Q: What does r²SCAN+rVV10 give for La$_4$Bi$_3$As (Cmmm, no. 65)?
A: The occupied Bi 6p band center relative to the Fermi level is -1.62 eV, the As 4s PDOS per atom integrated over occupied states is 1.6, the occupied As 4s band center relative to the Fermi level is -9.88 eV, the As 4p PDOS per atom integrated over occupied states is 3.9 and the occupied As 4p band center relative to the Fermi level is -1.93 eV.

Q: What does r²SCAN+rVV10 give for Sn$_2$AsSe (I4$_1$/amd, no. 141)?
A: The occupied As 4p band center relative to the Fermi level is -3.34 eV, the Se 4p PDOS per atom integrated over occupied states is 4.5 and the occupied Se 4p band center relative to the Fermi level is -3.53 eV.

Q: What does DFT (r2SCAN) give for Hf$_4$AuC$_2$As (P$\bar{6}$m2, no. 187)?
A: The occupied As 4s band center relative to the Fermi level is -11.34 eV, the As 4p PDOS per atom integrated over occupied states is 3.7 and the occupied As 4p band center relative to the Fermi level is -3.30 eV.

Task: estimate the DFT (r2SCAN) result for Ni2InSe2S (Cc).
Answer: occupied Se 4p band center relative to the Fermi level -4.06 eV, S 3p PDOS per atom integrated over occupied states 4.8 and occupied S 3p band center relative to the Fermi level -4.69 eV

Q: What does r²SCAN+rVV10 give for La3P2Se (Immm)?
A: The occupied Se 4p band center relative to the Fermi level is -4.05 eV.

Task: estimate the r²SCAN+U result for Cs$_4$Ag$_3$NpBr$_{12}$ (Im$\bar{3}$m, no. 229).
Answer: occupied Np 5f band center relative to the Fermi level -2.10 eV, Br 4p PDOS per atom integrated over occupied states 5.5 and occupied Br 4p band center relative to the Fermi level -2.35 eV

Task: estimate the DFT (r2SCAN) result for CePaCo$_2$P$_2$ (P$\bar{3}$m1, no. 164).
Answer: occupied Pa 5f band center relative to the Fermi level -1.39 eV, Co 3d PDOS per atom integrated over occupied states 7.9, occupied Co 3d band center relative to the Fermi level -1.83 eV, P 3p PDOS per atom integrated over occupied states 3.6 and occupied P 3p band center relative to the Fermi level -3.83 eV

Q: What does DFT (r2SCAN) give for Y$_6$Ge$_3$SeS$_2$ (C2/m, no. 12)?
A: The occupied Se 4p band center relative to the Fermi level is -4.18 eV, the S 3p PDOS per atom integrated over occupied states is 4.8 and the occupied S 3p band center relative to the Fermi level is -4.36 eV.